Simulation summary

| Crystal | Symmetry | System | Method | Remark | Result |
|---|---|---|---|---|---|
| ZrPd2 | #139 | - | DFT-HSE06 | - | lowest zone-centre optic mode frequency (negative when imaginary) 128.9 cm⁻¹ |
| EuSbO2I | #63 | - | DFT-r2SCAN | - | splitting between the top valence band and the next same-spin band 0.00 eV; depth of the opposite-spin valence-band top below the VBM 2.68 eV |
| Ba2Pd7Al12 | #174 | - | DFT-r2SCAN | - | average net Bader charge per Ba atom 1.15 e; average net Bader charge per Pd atom -2.57 e; average net Bader charge per Al atom 1.31 e |
| TaGa2Al | #119 | - | DFT-PBEsol | - | cell volume per atom 15.4 Å3/atom |
| W2Co3P | #194 | - | DFT-r2SCAN | - | reflectance at 450 nm 53 %; reflectance at 550 nm 56 %; reflectance at 633 nm 55 %; reflectance at 650 nm 57 % |
| Lu3BiO3 | C2/m | electrons | r2SCAN + spin-orbit coupling | The undoped crystal's own electrons and holes change the coefficient by 10 μV/K or more up to 10¹⁹ per cm³ at 300 K, up to 10²⁰ at 600 K and up to 10²¹ at 900 K, and the second set's often at heavier doping and lower temperature too. Those values, of which some even have their sign reversed, hang on the gap, and on giving electrons and holes the same relaxation time. r2SCAN usually makes a gap too narrow. HSE06 gives these bands a gap of 0.48 eV | peak thermoelectric power factor per relaxation time at 300 K 12 ×10¹⁰ W/(m K² s); peak thermoelectric power factor per relaxation time at 600 K 17 ×10¹⁰ W/(m K² s); peak thermoelectric power factor per relaxation time at 900 K 16 ×10¹⁰ W/(m K² s) |
| RuC3O3Br2 | #12 | - | r2SCAN+rVV10 | - | mean Bader basin volume V_Bader of Ru 13.5 Å^3; mean Bader basin volume V_Bader of C 9.5 Å^3; mean Bader basin volume V_Bader of O 18.6 Å^3; mean Bader basin volume V_Bader of Br 35.7 Å^3 |
| SrYZn2Ga2 | #164 | - | DFT-r2SCAN | - | elastic tensor component C11 146 GPa; elastic tensor component C12 22.0 GPa; elastic tensor component C13 30.1 GPa; elastic tensor component C33 76.0 GPa; elastic tensor component C44 32.2 GPa; elastic tensor component C14 1.6 GPa |
| In8Te12S3 | C2/c | neutral In vacancy, In-rich | r2SCAN+rVV10 | - | formation energy E_f 2.59 eV |
| wurtz-kesterite Cu2ZnSiS4 | - | copper diffusing interstitially, ion charge: 1, path: the easiest that leads in all three directions | r2SCAN on a learned potential's paths | - | energy barrier for 3D migration 0.21 eV |
| Ta3PdAu2 | #123 | - | MACE-MPA-0 (machine-learned potential) | without LO-TO splitting | highest Γ-point phonon frequency 154 cm⁻¹ |
| BaSiN2 | #64 | Si_N, Wyckoff site 8f, x = 0, y = 0.1, z = 0.42 | r2SCAN with HSE06 band edges | further charges may be stable | FWHM at 300 K of the luminescence from hole capture by a centre of charge -1 0.45 eV |
| AgCu2Sn | Ama2 | - | PET-MAD-S 1.6 (machine-learned potential) | - | lowest zone-centre optic mode frequency (negative when imaginary) 53.76 cm⁻¹ |
| BaNiN3 | #12 | - | DFT-r2SCAN | - | highest polar LO phonon frequency 1985 cm⁻¹ |
| wurtzite ZnO | #186 | P_O | DFT-HSE06 | - | E_ZPL (hole capture, initial charge -1) 1.74 eV; average phonon energy for hole capture in charge state -1 53 meV |
| orthorhombic LaYbO3 | #62 | - | DFT-r2SCAN | - | Js 0.16 T |